Crystal	Space group	Theory	Result
Cu-Sn compound Cu4Sn	I4/m, No. 87	r2SCAN+SOC	unit-cell volume (10 atoms) 134.6 Å³
demicheleite-(Br) (bismuth sulfobromide)	-	revPBE+D3(BJ)	unit cell volume 312.1 Å³; number of formula units Z 4
Ba11Sr4CdO16 (barium strontium cadmium oxide)	I4/mmm, No. 139	r2SCAN0	volume of the conventional unit cell (Z = 2) 1250 Å³
BiFeCl4 (bismuth iron chloride)	C2/m, No. 12	r²SCAN	cell volume (24 atoms) 667.7 Å³
thortveitite-type indium disilicate	-	HSE	unit cell volume (Z = 2) 263.5 Å³
Zr2AuAg	Pmma	r²SCAN	cell volume V (8 atoms) 159.5 Å³
defect chalcopyrite zinc gallium selenide	-	r²SCAN	unit-cell volume (14 atoms) 338.9 Å³; volume per atom 24.21 Å³
CdI (cadmium iodide)	C2/m, No. 12	r2SCAN+D4	cell volume 290.1 Å³; number of formula units Z 4